Computed values

Crystal	Method	Work of separation [J/m²]	Shortest distance across [Å]	Interface dipole [eV]
Ge(110) (Fd-3m) on BeTe(110) (F-43m)	r2SCAN+rVV10	1.61	2.24	0.41